First-principles data

At the r2SCAN level, TiMo in Pm-3m shows a conventional cell volume of 31.48 Å³, a number of formula units Z of 1 and a volume per atom of 15.74 Å³.